Simulation summary

Cs2AgF4(1 0 0) slab [Cmce] by r²SCAN → surface energy 0.13 J/m²
AuGaAl [P4/nmm] by r²SCAN → volume 18.4 Å³ per atom
Ni4PdSe8 [C2/m] by r²SCAN → volume 18.9 Å³ per atom
Sr3LaFe4O12 [Im-3m], neutral La on the Sr site (La_Sr), supercell of 40 atoms by r²SCAN → mean outward shift of the defect site's first shell of neighbours -0.042 Å, largest shift of a host atom 0.048 Å
MgSc2Se4 spinel(1 0 0) slab by r²SCAN (remark: may be polar) → surface energy 0.71 J/m²
Pd3Pt2Zn2 [C2/m] by r²SCAN → plasma frequency 4.33 eV, rms Fermi velocity 4.20 ×10⁵ m/s, resistivity times mean free path 13.2 ×10⁻¹⁶ Ω m², lowest plasma frequency 3.82 eV, highest plasma frequency 4.63 eV, resistivity times mean free path along best axis 11.8 ×10⁻¹⁶ Ω m²
Sr3InO [Pm-3m] by HSE06 → density of states within about 0.2 eV of the Fermi level 0.673 states/eV per atom
tetragonal GdNbO4 by r²SCAN → electrons per atom (filled shells, O 2p) 4.8, band centre from the valence band top (filled shells, O 2p) -2.04 eV
NaBa2IO6 [Fm-3m] by r²SCAN → elastic constant (C11) 159 GPa, elastic constant (C12) 51.9 GPa, elastic constant (C44) 53.8 GPa
RbNp(AsO4)2 [R-3] by r2SCAN shifted to the HSE06 gap → refractive index at long wavelengths 1.75, electronic permittivity 3.07, refractive index at 589 nm 1.79, birefringence at long wavelengths 0.047, birefringence at 589 nm 0.049, Abbe number 28
Cd3TeS2 [Fdd2], S on Cd's site, site 16b at 0.02 0.08 0.51 by HSE06 (remark: further charges may be stable) → transition level above valence band (-1/-2) 1.49 eV, transition level below conduction band (-1/-2) 0.18 eV
YPdTl [P-62m] by r²SCAN → colour CIELAB (L*) 77, colour CIELAB (a*) -1, colour CIELAB (b*) 4, colour CIELAB (C*) 4
Y6Bi3Sb2Se [C2/m] by r2SCAN+rVV10 → plasma frequency 2.94 eV, rms Fermi velocity 6.91 ×10⁵ m/s, resistivity times mean free path 40.3 ×10⁻¹⁶ Ω m², lowest plasma frequency 2.71 eV, highest plasma frequency 3.11 eV, resistivity times mean free path along best axis 36.2 ×10⁻¹⁶ Ω m²
InGa5Se5S [Cm], 2D sheet, thickness of 2 layers by rVV10 (remark: doubtful) → surface electron affinity 4.50 eV
ScNiRhPt [Pmmm] by r²SCAN → shear modulus 88.5 GPa, Young's modulus 230 GPa, Poisson ratio 0.30, density 11.5 g/cm³, hydrostatic bulk modulus 189 GPa, universal anisotropy index 0.60
ScHfAu4 [C2/m] by r²SCAN → calculated band gap 0.00 eV
Fm-3m Al(111) on F-43m ZnS(111)B, fit 3 by r2SCAN+rVV10 → shortest distance across 2.45 Å, interface dipole 0.0555 eV
Ba3P4 [Fdd2] by r2SCAN+rVV10 and r2SCAN → mean electronic permittivity 8.53
Sr3ZnGa2 [Cmmm] by r²SCAN → electrons per atom (filled shells, Zn 3d) 10, band centre from the Fermi level (filled shells, Zn 3d) -7.22 eV, electrons per atom (filled shells, Ga 4s) 1.7, band centre from the Fermi level (filled shells, Ga 4s) -5.68 eV, electrons per atom (filled shells, Ga 4p) 2.8, band centre from the Fermi level (filled shells, Ga 4p) -1.09 eV
Rb2TlScF6 [R-3] by r²SCAN → volume 19.3 Å³ per atom
Cs4Mg3H10 [Cmce] by r²SCAN → nearest neighbours (Mg–H) 1.89 Å, nearest neighbours (Cs–H) 3.02 Å
Mo2NiIr [Pmm2] by r²SCAN → magnetisation 0.026 T, spin polarisation at Fermi level -4 %
NaAgYInI6 [R3], biaxial ε_∥ = -1%, (0001) plane by PET-MAD-S 1.6 (machine-learned potential) → lowest optical phonon at the zone centre (negative if imaginary) 29.65 cm⁻¹
Eu2AtBr3 [P63mc] by r2SCAN+rVV10 → net moment 2.33 μB per atom
CrTi2V3(PO4)6 [P1] by r2SCAN+U → nearest neighbours (P–O) 1.49 Å, nearest neighbours (Cr–O) 1.92 Å, nearest neighbours (V–O) 1.92 Å, nearest neighbours (Ti–O) 2.04 Å
TiSn2O6 [P42/mnm] by a search for hops corrected in HSE06 (with a learned potential, which alone relaxed some or all structures) (remark: here with no correction for the supercell's size) → migration barrier for O by vacancies along the easiest path, by HSE06 1.36 eV
ordered AlP0.625As0.375 [Amm2], at the lattice parameters of Al8P5Sb3 by mBJ → calculated smallest direct gap 2.360 eV
Zr2Si2TeS [P4mm] by r²SCAN → band centre from the Fermi level (filled shells, Te 5p) -3.23 eV, electrons per atom (filled shells, S 3p) 4.6, band centre from the Fermi level (filled shells, S 3p) -3.99 eV
KNaGdTaO5 [P4/nmm] by GGA-PBEsol → lattice constant a 5.639 Å, lattice constant c 8.221 Å
CoNi3Cu4 [Cmm2] by r²SCAN → lattice constant a 4.987 Å, lattice constant b 7.072 Å, lattice constant c 4.994 Å, density 9.225 g/cm³, mean distance to the nearest neighbour 2.461 Å
Sr3Ti2O6 [Immm] by r2SCAN+U → nearest neighbours (Ti–O) 1.95 Å, nearest neighbours (Sr–O) 2.45 Å
K2PdS2 [Cmc21] by r²SCAN → density 3.317 g/cm³, mean distance to the nearest neighbour 2.700 Å, lattice constant a 3.625 Å, lattice constant b 11.57 Å, lattice constant c 11.87 Å, mean distance from the K site to its first shell of neighbours 3.293 Å